DFT results

Formula; Space group; Functional; Result
tetragonal HfCdZn4; P4/mmm, #123; PBEsol; unit cell volume (6 atoms) 96.60 Å³
monoclinic Ga6AlAs6Sb; Cm, #8; GFN1-xTB (tight binding); "conventional cell volume (28 atoms) 681.7 Å³; volume per atom 24.35 Å³"
orthorhombic ScMg3Rh3; Cmmm, #65; r2SCAN; "unit cell volume 486.1 Å³; number of formula units Z 4"
orthorhombic Rb2NaAgTiSe4; C222, #21; SevenNet-l3i5 (machine-learned potential); "volume of the conventional unit cell (Z = 2) 595.6 Å³; volume per atom 33.09 Å³"
tetragonal In2AlNSb2; I-4m2, #119; PBEsol; volume of the unit cell (Z = 2) 305.1 Å³
NiAs-type titanium(II) telluride; -; PBE; "cell volume V 85.40 Å³; number of formula units Z 2"
trigonal InGe2SbTe5; P3m1, #156; LDA; "conventional cell volume 253.4 Å³; number of formula units Z 1"
tetragonal Ti2RuSi2; P4/mbm, #127; PBEsol; unit cell volume (Z = 2) 142.8 Å³